Crystal & Symmetry & Functional & Result \\
\hline
GeCl2Br2 & C2/c & HSE06+D3 & unit-cell volume (20 atoms) 716.4 Å³; volume per atom 35.82 Å³ \\
AlB5P6 & #38 & GFN1-xTB (tight binding) & unit-cell volume (24 atoms) 422.3 Å³; volume per atom 17.60 Å³ \\
YAlN2 & #141 & PBEsol & unit-cell volume 187.6 Å³; number of formula units Z 4 \\
Li3Cu2O4 & #12 & r2SCAN & unit-cell volume 174.1 Å³; number of atoms in the cell 18 \\
TbPtC2 & #38 & r2SCAN & unit-cell volume 112.4 Å³; number of formula units Z 2 \\
Hf4ZnP & #97 & r²SCAN+D3(BJ) & unit-cell volume 218.3 Å³; number of atoms in the cell 12 \\
MoNi3 & Pmmn & LDA & unit-cell volume (8 atoms) 89.20 Å³ \\
La3TiAl2O9 & #164 & r2SCAN & unit-cell volume 169.7 Å³; number of formula units Z 1 \\
BaSrZnSi & #160 & PBEsol & unit-cell volume (hexagonal axes, 12 atoms) 398.4 Å³ \\
C12H8CuN2O4 & #15 & r²SCAN+rVV10 & unit-cell volume (108 atoms) 1027 Å³ \\
ScGaO3 & #33 & r²SCAN+rVV10 & unit-cell volume (Z = 8) 448.8 Å³ \\
AlInGa2Sb2As2 & Pm & PBEsol & unit-cell volume 216.1 Å³; number of atoms in the cell 8 \\
delta′-Ti2N & - & PET-MAD-S 1.6 (machine-learned potential) & unit-cell volume 150.7 Å³; number of atoms in the cell 12 \\
cubic LaAlO3 & Pm-3m & LDA & unit-cell volume 52.50 Å³; number of atoms in the cell 5 \\
Bi2AsS2 & #12 & r²SCAN+rVV10 & unit-cell volume 514.4 Å³; number of formula units Z 4 \\
H2CdTiO4 & #6 & PBEsol & unit-cell volume 75.13 Å³; number of atoms in the cell 8 \\
rhombohedral Sb & - & PET-OMAD-S (machine-learned potential) & unit-cell volume (hexagonal axes, 6 atoms) 178.6 Å³; volume per atom 29.77 Å³ \\
ZrNb5C6 & #12 & r2SCAN & unit-cell volume 276.2 Å³; number of atoms in the cell 24; volume per atom 11.51 Å³ \\
Cs2ScI5 & #107 & r²SCAN+rVV10 & unit-cell volume (Z = 2) 784.5 Å³ \\
Ca2Sn2SeS3 & #139 & PET-MAD-S 1.6 (machine-learned potential) & unit-cell volume 396.8 Å³; number of formula units Z 2; volume per atom 24.80 Å³ \\
Be3Al2Si6O18 & #192 & MS2 & unit-cell volume 676.3 Å³; number of formula units Z 2 \\
TaNbPt2 & #12 & PET-OMAD-S (machine-learned potential) & unit-cell volume 254.6 Å³; number of formula units Z 4; volume per atom 15.92 Å³ \\
HgZn3Se2Te2 & #160 & r²SCAN+rVV10 & unit-cell volume (hexagonal axes, 24 atoms) 642.4 Å³ \\
Pb2ZrTiO6 & #99 & HSE06 & unit-cell volume 138.0 Å³; number of atoms in the cell 10 \\